Simulation summary

rubidium metaphosphate (space group C222₁, #20) by r²SCAN -> conventional cell volume 344.0 Å³, number of formula units Z 4
Y₂PS (space group P4/mmm, #123) by LDA -> conventional cell volume 82.43 Å³, number of atoms in the cell 4
Ta5Zn (space group P-62m) by PET-OMAD-S (machine-learned potential) -> conventional cell volume (Z = 1) 104.4 Å³, volume per atom 17.39 Å³
Ag₂CdGeSe₂S₂ (space group P1, #1) by MACE-MPA-0 (machine-learned potential) -> conventional cell volume (Z = 1) 204.7 Å³
W2SSe3 (space group Pmn21) by PET-OMat-S+D3(BJ) (machine-learned potential) -> conventional cell volume 233.1 Å³, number of formula units Z 2
ScInBr₆ (space group Fm3̄m, #225) by MS2 -> conventional cell volume 1200 Å³, number of atoms in the cell 32
YLu₃O₆ (space group Cm, #8) by MACE-MPA-0 (machine-learned potential) -> conventional cell volume (Z = 2) 259.7 Å³, volume per atom 12.99 Å³
Zn₁₁SiTe₈Se₄ (space group P1, #1) by r2SCAN+rVV10 -> conventional cell volume (24 atoms) 630.2 Å³, volume per atom 26.26 Å³
Ni13Pd4Zn2In5N4 (space group P4/mmm) by r²SCAN -> conventional cell volume (Z = 1) 342.2 Å³
C₄H₁₂AuN (space group P4/nmm, #129) by r2SCAN+rVV10 -> conventional cell volume 300.2 Å³, number of atoms in the cell 36, volume per atom 8.340 Å³
In₂Ga₂SSe₃ (space group Pm, #6) by r2SCAN+D3(BJ) -> conventional cell volume 209.3 Å³, number of atoms in the cell 8
Y2Ag7 (space group Cmcm) by r²SCAN -> conventional cell volume 719.3 Å³, number of formula units Z 4, volume per atom 19.98 Å³
CaAl2Si2-type BaCd₂As₂ by r2SCAN+rVV10 -> conventional cell volume (Z = 1) 136.1 Å³, volume per atom 27.22 Å³
ZrTaO4F (space group P2221) by SevenNet-l3i5 (machine-learned potential) -> conventional cell volume 192.2 Å³, number of formula units Z 2
MnAs2 (space group I212121) by r²SCAN -> conventional cell volume 268.1 Å³, number of atoms in the cell 12
Ga2TiI6 (space group P21/c) by r2SCAN+D4 -> conventional cell volume (Z = 2) 637.6 Å³, volume per atom 35.42 Å³